DFT results

| Crystal | Symmetry | Theory | Imaginary part of the interband dielectric function at 3 eV | Imaginary part of the interband dielectric function at 5 eV |
|---|---|---|---|---|
| θ-Ni2Si | P63/mmc | DFT-r2SCAN | 8.7 | 8.0 |